DFT results

| Compound | Space group | System | Functional | Remark | Result |
|---|---|---|---|---|---|
| NaCuCo2F8 | Cmmm | - | r²SCAN+U | - | nearest-neighbour Cu–F distance 1.91 Å; nearest-neighbour Co–F distance 1.98 Å; nearest-neighbour Na–F distance 2.16 Å |
| CoCu4 | P42/m | - | EAM (force field) | - | cell volume per atom 11.7 A^3/atom |
| SnGeO4 | I41md | F substituting for O, site 8b at 0 0.19 0.73, in the growth that favours it most | r²SCAN with HSE06 band edges | further charges may be stable | midgap formation energy -0.81 eV |
| NiMnP2O7 | C2 | at 300 K | r²SCAN+U | - | lattice thermal conductivity (kL) 1.8 W/(m·K); isotopically pure lattice thermal conductivity 1.8 W/(m·K); lattice thermal conductivity including grain-boundary scattering (100 nm grains) 1.6 W/(m·K); lattice heat diffusivity 0.71 mm²/s; CV per unit volume 2.51 MJ/(m³ K) |
| MgPt2Ga | P63/mmc | - | r²SCAN+SOC | - | electronic density of states near the Fermi level (within about 0.4 eV) 0.387 states/eV per atom |
| GaAl7N8 | Cm | Ga vacancy | r²SCAN with HSE06 band edges | - | free-to-bound emission linewidth at 300 K (electron capture in charge state -2) 0.55 eV |
| amorphous O66.67Zr16.67Si16.67 | - | Cl substituting for O, mean over sites, Fermi level at the valence band's top, against Cl2 molecules and O2 molecules | r2SCAN | the same calculation in HSE06 failed its lab check; a learned potential made the glass | defect formation enthalpy in charge state +1 0.40 eV; defect formation enthalpy in charge state 0 4.30 eV; defect formation enthalpy in charge state -1 7.51 eV |
| Cu7Co | Fm-3m | on the lattice of Rh7Co | PBEsol+DMFT | - | maximum PM-phase persistent d-shell moment 1.771 Bohr magnetons; largest instantaneous d-shell moment m_inst 1.913 Bohr magnetons |
| BaPd2S4(001) surface | P21/m | outermost layer a half layer of Ba2S2, subsurface S, from the bulk band edges | HSE06 | - | surface ionization energy 4.36 eV |
| Ag3AsSe4 | I-42m | p-type conduction | r²SCAN + SOC | The undoped crystal's own electrons and holes change the coefficient by 10 μV/K or more up to 10¹⁹ per cm³ at 300 K, up to 10²⁰ at 600 K and up to 10²⁰ at 900 K, and the second set's often at heavier doping and lower temperature too. Those values, of which some even have their sign reversed, hang on the gap, and on giving electrons and holes the same relaxation time. r2SCAN usually makes a gap too narrow. HSE06 gives these bands a gap of 0.56 eV | peak thermoelectric power factor per relaxation time at 300 K 26 ×10¹⁰ W/(m K² s); peak thermoelectric power factor per relaxation time at 600 K 61 ×10¹⁰ W/(m K² s); peak thermoelectric power factor per relaxation time at 900 K 77 ×10¹⁰ W/(m K² s) |
| TiMoB2 | Amm2 | - | r2SCAN | - | total magnetic moment per atom 0.00 μ_B/atom |
| BiSn4Te2Se | P2/m | - | r²SCAN+rVV10 | - | density of states at the Fermi level 0.40 per eV per atom |
| Dy2Al3Si2 | C2/m | - | r2SCAN | metallic, and in good metals electrons carry most of the heat | Wiedemann–Franz electronic thermal conductivity at 300 K 47 W/(m·K); K/G 1.30; longitudinal speed of sound 5.73 km s⁻¹; S-wave velocity VS 3.53 km s⁻¹; mean sound speed 3.89 km s⁻¹; Debye temperature (ΘD) 436 K; glass limit of κ_lat 1.0 W/(m·K) |
| K2W3O9(TeO3) | P21/c | - | r2SCAN | - | hole effective mass at 3 degrees from the direction perpendicular to the ab plane 5.0 m_e; hole effective mass along the b axis 7.8 m_e; mh at 3° to [100] 14 m_e |
| RbK3Na2Cl6 | C2/m | - | r²SCAN + SOC | - | spin splitting of the valence band 0.00 meV; valence-band linear Rashba/Dresselhaus spin-splitting coefficient 0.00 eV Å; conduction band spin-splitting energy 0.00 meV; conduction band spin splitting parameter αc 0.00 eV Å |
| Ba2Mg4Zn3In | P-4m2 | - | r2SCAN | - | total magnetic moment per atom 0.06 μ_B/atom |
| Ba2Si | Pnma | at 600 K | r2SCAN | - | a-axis κph within one 100 nm crystallite 0.48 W/(m·K); lattice thermal conductivity along the b axis within a single 100 nm grain 0.51 W/(m·K); lattice thermal conductivity along the c axis within a single 100 nm grain 0.50 W/(m·K) |
| Nb2AuC | R-3m | +1% biaxial strain in the (10-10) plane | PBEsol | - | cell volume per atom 14.8 A^3/atom |
| Sr2Pd3GaAl4 | P-4m2 | - | r2SCAN | - | Ga quadrupolar coupling magnitude 23.0 MHz; frequency of the uppermost Ga NQR line 11.5 MHz |
| BiO(NO3) (bismuthyl nitrate) | Pcca | - | r²SCAN and r²SCAN+rVV10 | - | electronic dielectric constant 4.52; ionic dielectric constant 25.2; refr. index 2.13; n_max − n_min 0.027; reflectance in the transparent region below the gap 0.130; electronic polarisability 9.44 Å³ per formula unit |
| PtSn3S8 | R-3m | - | r²SCAN+rVV10 | - | occupied S 3p band center relative to the valence band maximum -2.43 eV |
| KRhZnH6 | P312 | - | r2SCAN | - | r2SCAN-calculated gap in the absence of spin-orbit effects 2.26 eV |
| Y4Pt3Ga | Pmm2 | (001) surface | RPA, on RPBE's structures | - | hydrogen adsorption energy in the random phase approximation -0.46 eV; E_ads^RPA(CO) -0.78 eV; E_ads(H) − E_ads(CO) (RPA) 0.33 eV |
| Y2SiTe | R-3m | - | HSE06 | without scattering by electrons; metallic, and in good metals electrons carry most of the heat; the lattice part leaves out scattering by electrons, so may be too high | lattice thermal conductivity κa at 300 K (Boltzmann transport, HSE06 hybrid functional) 12.24 W/(m·K); κ_lat along the b axis at 300 K from the phonon Boltzmann equation in HSE06 12.24 W/(m·K); lattice part of the thermal conductivity parallel to c at 300 K (Boltzmann transport theory, HSE06 hybrid DFT) 12.98 W/(m·K); κL,avg (300 K, isotopically pure, BTE, HSE06) 13.18 W/(m·K); maximum directional lattice thermal conductivity κ_lat at T = 300 K with the HSE06 hybrid functional 12.98 W/(m·K) |